Calculated properties

compound & space group & case & functional & two-pitch best-focus delta of the mask [nm] & photomask dense-line image contrast [%] \\
\hline
BNi$_{4}$Y & No. 191 & gap: HSE06 & Meep, on r2SCAN & 9.2 & 94.6 \\